Calculated properties

Sc2OsPt in Fm-3m | r2SCAN | plasma frequency ωp: 3.53 eV | √⟨v_F²⟩: 6.21 ×10⁵ m/s | ρ·λ: 26.4 ×10⁻¹⁶ Ω m²